Au4La3Rh2 in #12 by r2SCAN meta-GGA → volume per atom 23 Å³/atom
Mg5MnRh6 in Cmmm, neutral Rh vacancy, site 8n at 0 0.16 0.25, Rh-rich by r2SCAN meta-GGA → formation energy before relaxation 1.41 eV, change in total magnetic moment 0.1 μ_B
BrCl2Ru in #40 by r2SCAN+rVV10 → Ru 4d electron count per atom (filled states) 6.7, centroid of the occupied Ru 4d PDOS (EF = 0) -2.54 eV, Br 4p electron count per atom (filled states) 5.1, centroid of the occupied Br 4p PDOS (EF = 0) -3.24 eV, Cl 3p electron count per atom (filled states) 5.3, centroid of the occupied Cl 3p PDOS (EF = 0) -3.83 eV
AgCaClSe in #166, +3% (0001) biaxial strain by rVV10 → lowest optical phonon frequency at Γ (imaginary shown as negative) 46.45 cm⁻¹
NiAgCu2 in P2/m by DFT (PBEsol) → intrinsic resistivity at 300 K 3 μΩ cm
CoGaPtTi in #216 by r2SCAN meta-GGA → calculated VBM-to-CBM gap of the insulating spin channel 0.50 eV
InO6Rb3Y2 in #12 by r2SCAN meta-GGA → density-of-states mass of conduction electrons 0.41 mₑ, NC (300 K) 6.6e+18 per cm³, splitting between the lowest and second-lowest conduction bands 1.82 eV, effective hole mass 4.0 mₑ, DOS effective mass m*_DOS (holes) 5.8 mₑ, effective valence band density of states (300 K) 3.5e+20 per cm³
GeNi9Zr2 in #123 by r2SCAN meta-GGA → Zr 4d electron count per atom (filled states) 3.3, centroid of the occupied Zr 4d PDOS (EF = 0) -3.35 eV, Ni 3d electron count per atom (filled states) 8.9, centroid of the occupied Ni 3d PDOS (EF = 0) -2.19 eV, Ge 4s electron count per atom (filled states) 1.5, centroid of the occupied Ge 4s PDOS (EF = 0) -10.05 eV
Ba3BiO in #221 by r2SCAN meta-GGA → superconducting energy gap 0.029 meV, λL 69 nm, superconducting coherence length 2600 nm, phonon-enhanced Sommerfeld coefficient 9.4 mJ/(K² mol of formula units), spin-summed Fermi-level DOS 0.57 per eV per atom, ωp 3.4 eV
K4S2SeZn in #14 by HSE06 hybrid DFT → magnetization M 0.0 Bohr magnetons per atom
Cs2PtC2 in P-3m1 by r2SCAN+SOC (remark: The undoped crystal's own electrons and holes change the coefficient by 10 μV/K or more up to 10¹⁸ per cm³ at 900 K, and the second set's often at heavier doping and lower temperature too. Those values hang on the gap, and on giving electrons and holes the same relaxation time. r2SCAN usually makes a gap too narrow. HSE06 gives these bands a gap of 1.53 eV) → undoped thermopower S at 600 K with relaxation time inversely proportional to the DOS -677 uV/K, undoped thermopower S at 900 K with relaxation time inversely proportional to the DOS -367 uV/K
AlCo4GaMn2 in #123 by r2SCAN meta-GGA → Ga 4p electron count per atom (filled states) 2.7, centroid of the occupied Ga 4p PDOS (EF = 0) -3.63 eV, Al 3p electron count per atom (filled states) 2.6, centroid of the occupied Al 3p PDOS (EF = 0) -3.50 eV
Ga8Sn3O16 in P-3m1 by HSE06 hybrid DFT → calculated energy band gap 2.9 eV
rock-salt SSc in #225, under uniaxial strain of -2.25% in the [001] direction, other dimensions fixed by optB86b-vdW (remark: without LO-TO splitting) → highest optical phonon frequency at Γ 368 cm⁻¹
GaAl2N3 in Imm2, at 3 GPa by DFT (PBEsol) → lowest optical phonon frequency at Γ (imaginary shown as negative) 211.1 cm⁻¹, lattice thermal conductivity at 300 K, averaged over x, y and z 114.3 W/mK, average κL at 300 K (isotopically pure) 120.1 W/mK
BaCe2MnN4 in #63 by HSE06 hybrid DFT → calculated smallest direct gap 1.13 eV
La3Pt7B2 in R-3m by r2SCAN meta-GGA → real part of the dielectric function at 633 nm -2.1, imaginary part of the dielectric function at 633 nm 22
In5N2P3 in #44 by PET-OMat-S (machine-learned potential) → volume per atom 22 Å³/atom
RhSbSe in #198 by r2SCAN meta-GGA → highest linear electro-optical (Pockels) coefficient 0.44 pm/V, (n³r)_max 38.2 pm/V, maximum electro-optic figure of merit n³r/ε (ε along the field) 1.53 pm/V, real part of the refractive index 4.435
tetragonal Ni3P(110) slab by RPBE → RPBE adsorption energy of C 2.942 eV, RPBE adsorption energy of CH3 0.93 eV, RPBE ΔΔE_ads (C − CH3) 2.01 eV
AlSr/amorphous ZrO2 interface by r2SCAN meta-GGA (remark: a learned potential made the glass; this method failed a lab check: effective work function on HfO₂) → Φm,eff 3.48 eV
LaO12Y7 in #15, Y-site vacancy, 4e site (0, 0.72, 0.25) by r2SCAN with HSE06 band edges (remark: further charges may be stable) → triple acceptor level (−2/−3) above Ev 1.82 eV, triple acceptor level (−2/−3) below Ec 3.75 eV
CuNi2Sr2 in #71 by r2SCAN meta-GGA → CIE L* 76, color coordinate a* 1, CIELAB b* 1, chroma C* 1
rock-salt ScSe in #225, -1.5% (111) biaxial strain by WC → electronic density of states near the Fermi level (within about 0.2 eV) 0.585 states/eV per atom, mean magnitude of the group velocity on the Fermi surface 6.606 10⁵ m/s, strain energy 3.168 meV atom⁻¹, average in-plane normal stress (+ tensile, − compressive) -1.604 GPa
BrF25GeIn4P4 in #1, gap: G0W0 by the Bethe-Salpeter equation (on r2SCAN's bands) → Eb^BSE (lowest singlet exciton) 2.250 eV, energy offset ΔE of the lowest optically bright exciton from the lowest singlet state 594 meV, energy difference ΔE between the first non-dark singlet state and the lowest singlet state 0.000 meV, total oscillator strength f_tot of the first bright exciton 0.29 per nm³, f_osc (first bright exciton, optimal polarization) 0.9 per nm³, exciton singlet–triplet splitting 1178.5 meV
Ta2VO6 in P42/mnm, (100) surface, 9.5 Å film by r2SCAN+rVV10 (remark: not the ground state) → surface electron affinity χ 4.8 eV
ClScSe in #59 by rVV10 (remark: doubtful) → average electron effective mass 1.86 mₑ
O13Sr5Ti5(103) slab in #2 by r2SCAN meta-GGA → work function 2.4 eV
BiF6Na in #148 by HSE06 hybrid DFT → calculated smallest direct gap 5.34 eV, calculated Eg^SOC 5.32 eV
Sc4Pt2Al in R-3m by r2SCAN meta-GGA → volume per atom 20 Å³/atom
GaPS3Se in #1, Se-on-Ga antisite defect, in the growth limit that most favours this defect by r2SCAN with HSE06 band edges → E_form (EF at midgap) 1.73 eV
Ba2GaNbO6 in #225 by DFT (PBEsol) → static dielectric constant κ 31